CaRh2GaSi [I4mm] by r²SCAN => stiffness matrix element C11 191 GPa, stiffness matrix element C12 91.4 GPa, stiffness matrix element C13 75.8 GPa, stiffness matrix element C33 154 GPa, stiffness matrix element C44 56.1 GPa, stiffness matrix element C66 92.4 GPa
NiAl2 [Immm], (100) facet, 4.7 Å thick film by HSE => density of states within about 0.2 eV of the Fermi energy 0.200 states/eV per atom
KCaBiI6 [P312] by r2SCAN+SOC => formation enthalpy -1.34 eV per atom
Sc2BiTe [P63/mmc], (10-10) facet by r²SCAN => specific surface energy 0.63 J/m2
Ru5PdGa6 [Immm] by r²SCAN => d_NN(Ru–Ga) 2.56 Å, d_NN(Pd–Ga) 2.65 Å
CuMg2(PO4)2 [P-1] by r²SCAN => P a-axis RMS displacement at 298 K 0.065 Å, u_rms(P) along b at 298 K 0.068 Å, rms displacement of P along c at 298 K 0.067 Å, O a-axis RMS displacement at 298 K 0.085 Å, u_rms(O) along b at 298 K 0.086 Å, rms displacement of O along c at 298 K 0.088 Å
LaHBr2 [P63/mmc], n-type carriers by r2SCAN + spin-orbit coupling (remark: The electrons are so heavy that they may hop rather than move in bands, which the calculation assumes) => S at carrier concentration 1e+18 cm⁻³ and T = 300 K -770 μV K⁻¹, S at carrier concentration 1e+19 cm⁻³ and T = 300 K -572 μV K⁻¹, S at carrier concentration 1e+20 cm⁻³ and T = 300 K -374 μV K⁻¹, S at carrier concentration 1e+21 cm⁻³ and T = 300 K -184 μV K⁻¹
Sr4Tl2Ge2BiAs [Pm] by GGA-PBEsol => formation enthalpy -0.57 eV per atom
Ac4CuO7 [C2/m] by r2SCAN+U => E_hull 5 meV atom⁻¹, ρ 8.93 g cm⁻³, SOC-corrected formation energy -3.222 eV per atom
NH4CmP4O12 [C2/c] by r²SCAN => Cm-site μ_spin magnitude (incl. SO coupling) 6.34 Bohr magnetons, total m_s (with SOC) 6.84 μB per formula unit
beta-Si3N4, V_Si-C_Si associate by PBE0 (remark: C_Si–v_Si can rearrange into a lower defect; v_Si can rearrange into a lower defect) => binding energy (C_Si⁰ + V_Si⁰ -> (C_Si–V_Si)⁰, positive if bound) 2.35 eV
Ca5VO6 [C2/m] by r2SCAN+U => site magnetic moment (max.) 2.30 Bohr magnetons, saturation magnetization 0.00 T, energetic preference for ferromagnetism over the lowest-lying alternative ordering -6 meV per magnetic atom
Ac2CdTcO6 [C2/m] by HSE => calculated VBM–CBM gap 3.34 eV
antiperovskite Ca3SnO [Pm-3m], Sn_O defect, defect formation energy minimized over growth conditions by r2SCAN with HSE06 band edges => defect formation energy at mid-gap 5.30 eV
ZrMoAl [Amm2], (100) facet by r²SCAN => specific surface energy 2.02 J/m2
Ag3BiSb2S6 [P-1] by r²SCAN => electron effective mass at 9° from c* 0.33 m_0, m_e* at 21° from [110] 1.0 m_0, m_e* at 17° from [1−10] 1.7 m_0
InGa2As2Sb [Cm], (010) surface, 4.2 Å film by optPBE-vdW => VBM depth below vacuum 5.18 eV
a-As33Ge5S10.5Se51.5 by HSE (remark: a learned potential made the glass) => calculated electronic gap not counting tail states 2.325 eV
Bi2(SeO3)3 [P21/c], Pb_Bi defect, Wyckoff 4e, x = 0.33, y = 0.13, z = 0.69 by r2SCAN with HSE06 band edges => acceptor level (0/−) above E_v 1.11 eV, acceptor level (0/−) below E_c 3.67 eV
LiLa2OsO6 [P21/c] by HSE => high-frequency relative permittivity 4.75, RI 2.18, linear birefringence 0.041, normal-incidence reflectivity from ε_∞ 0.138, α_el 16.5 Å³ per formula unit
Ba3Si3ON5Cl [Cc] by r²SCAN => electron effective mass m* parallel to the reciprocal axis a* 0.60 m_0, conduction-band effective mass along b 0.64 m_0, electron effective mass along [001] 0.79 m_0
Sr3La [P-6m2] by r²SCAN => electric field gradient (EFG) V_zz at lanthanum nuclei 2.15 ×10²¹ V/m², η_Q(La) 0.00, modulus of the lanthanum nuclear quadrupole coupling e²Qq/h 10.7 MHz, highest La NQR frequency 2.30 MHz
Co2AsTe2 [P63/mmc] by r2SCAN+rVV10 => Bader partial charge averaged over Co sites 0.12 e, Bader partial charge averaged over As sites -0.21 e, Bader partial charge averaged over Te sites -0.01 e
Ti4Nb2CN5 [C2/m] by TM => density of states within about 0.4 eV of the Fermi energy 0.408 states/eV per atom
CaCu5-type GdCu5 by r²SCAN => K_0 121 GPa
K3Re2NCl10 [I4/mmm] by r2SCAN+rVV10 => electron effective mass for density of states calculations 3.7 m_0, effective density of states in the conduction band at room temperature 1.8e+20 per cm³, energy of the next same-spin conduction band above the lowest conduction band 0.03 eV, hole mass 8.0 m_0, hole DOS effective mass 8.4 m_0, valence-band effective DOS at room temperature 6.1e+20 per cm³
Y3AlO6 [Cmc21], at 300 K by r²SCAN => third-order force as a percentage of the second-order force for classical thermal displacements 15, % of heat-carrying phonon scattering from 4ph processes 5, tunnelling contribution as a percentage of thermal conductivity 8
1212-type TlBa2YCu2O7 by r²SCAN => formation enthalpy -2.06 eV per atom
Zr2CoPt [Amm2] by r²SCAN => plasma frequency ω_p 2.61 eV, r.m.s. Fermi speed 2.70 ×10⁵ m/s, product of resistivity and mean free path 21.9 ×10⁻¹⁶ Ω m², ω_p,min 2.38 eV, ω_p,max 2.75 eV, ρλ product along the best axis 18.6 ×10⁻¹⁶ Ω m²
monoclinic LSO(11-1) covered by orthorhombic Pd3Te2(010) by r2SCAN+rVV10 (remark: this method failed a lab check: work of separation) => ideal work of separation (W_sep) 0.811 J/m2
LiSbO3 [R-3c], (11-20) facet, 7.8 Å thick film by HSE => VBM depth below vacuum 8.53 eV
CuGa3 [Immm] by r²SCAN => plasma energy ħω_p (r2SCAN) 7.44 eV, 300 K resistivity of 8-nm-wide square nanowires calculated with the r²SCAN functional 20.6 μΩ·cm, phonon contribution to the resistivity at 77 K (Ziman formula, r2SCAN meta-GGA) 2.43 μΩ·cm, electron transport lifetime τ_tr at room temperature (Drude model, r2SCAN) 7.0 fs, temperature coefficient of the phonon-limited resistivity at room temperature in r2SCAN 0.350 % per K, ρ_max/ρ_min over crystal directions in r2SCAN 1.51